| formula | space group | method | remark | result |
|---|---|---|---|---|
| monoclinic La₅Fe₂ | C2/c, No. 15 | r2SCAN meta-GGA | - | maximum ρλ over the transport axes 51.0 ×10⁻¹⁶ Ω m² |
| hexagonal Y₃Zr₃RuBi₂ | P6̄2m, No. 189 | r²SCAN+rVV10 | - | shear modulus μ 44.2 GPa; modulus of elasticity in tension 112 GPa; Poisson's ratio σ 0.27; volumetric mass density 7.70 g/cc; bulk modulus B 79.6 GPa; universal anisotropy index (5G_V/GR + KV/KR − 6) 0.39 |
| tetragonal Au₂GaBO₄ | I4̄, No. 82 | r2SCAN meta-GGA | - | volumetric mass density 9.73 g/cc; formation energy ΔEcp relative to the most competing phases 370 meV atom⁻¹; energy of cohesion 4.53 eV atom⁻¹ |
| tetragonal ordered BaAl₂Ge₁.₅Si₀.₅ | P4̄m2, No. 115 | r2SCAN meta-GGA | - | unscreened Drude plasma energy 5.49 eV; minimum Drude plasma frequency over polarization directions 1.65 eV; lowest bulk plasmon energy 12.74 eV; fraction of incident sunlight absorbed by an opaque specimen 41 %; visible light transmittance of a 10 nm film 21 %; energy width ΔE of the hyperbolic window 0.69 eV |
| hexagonal ordered In₀.₂₅Al₀.₇₅Te | P6₃mc, No. 186 | r²SCAN and r²SCAN+rVV10 | signs depend on the cell's orientation | electrooptic constant r33 -1.79 pm/V; electrooptic constant r13 -0.12 pm/V; electrooptic constant r51 0.04 pm/V |
| rhombohedral MgMnPt₄Al₂ | R3̄m, No. 166 | r2SCAN meta-GGA | - | electric field gradient Vzz at Mg 0.08 ×10²¹ V/m²; Mg-site field-gradient asymmetry parameter 0.00; Mg quadrupolar coupling constant CQ (absolute value) 0.400 MHz; highest pure quadrupole resonance frequency of magnesium 0.120 MHz; Mn-site field-gradient asymmetry parameter 0.00 |
| Zr6NiAs2 | P-62m | r2SCAN meta-GGA | - | K0 130 GPa |
| triclinic HgMn₆O₁₃ | P1̄, No. 2 | r²SCAN+U | - | volumetric mass density 5.15 g/cc; formation energy ΔEcp relative to the most competing phases 62 meV atom⁻¹; density of states at the Fermi energy 0.03 per eV per atom |